YInTe2 in R-3m by DFT-PBE => magnetic moment per atom 0.0 μ_B/atom
Li5V3O8 in F222 by DFT (r2SCAN) => magnetic moment per atom 0.1 μ_B/atom
hexagonal Ti<sub>2</sub>PN in P6<sub>3</sub>/mmc by DFT (r2SCAN) => magnetic moment per atom 0.0 μ_B/atom
WTeO6 in R32 by DFT (r2SCAN) => magnetic moment per atom 0.0 μ_B/atom
cubic antiperovskite K<sub>3</sub>OI by DFT-PBE => magnetic moment per atom 0.0 μ_B/atom
Cs2AuN3 in P4/mmm by r2SCAN+rVV10 => magnetic moment per atom 0.0 μ_B/atom
orthorhombic lead manganite in Pnnm by DFT (r2SCAN) => magnetic moment per atom 0.0 μ_B/atom
cubic PdPb<sub>2</sub> in Fm-3m by DFT-PBEsol => magnetic moment per atom 0.0 μ_B/atom
tetragonal NaLuTe<sub>2</sub> in I4<sub>1</sub>/amd by r2SCAN+rVV10 => magnetic moment per atom 0.0 μ_B/atom
rhombohedral La<sub>5</sub>Fe<sub>2</sub>B<sub>6</sub> in R-3m by DFT (r2SCAN) => magnetic moment per atom 0.0 μ_B/atom
tetragonal Zr<sub>2</sub>TiRu<sub>3</sub>Sb<sub>3</sub> in I-4m2 by DFT (r2SCAN) => magnetic moment per atom 0.0 μ_B/atom
tetragonal KCuZnS<sub>2</sub> in I-4m2 by DFT (r2SCAN) => magnetic moment per atom 0.0 μ_B/atom